Calculated properties

When BaCaSe2 in R-3m is calculated with r²SCAN, the cell parameter a is 4.442 Å, the c lattice constant is 21.89 Å, the ρ is 4.467 g/cc, the avg. NN distance r_NN is 3.095 Å and the average distance between Se and its 6 nearest neighbours is 3.151 Å.
When Ga3AlAs4 in Amm2 is calculated with LDA, the V/N is 22.2 Å³/atom.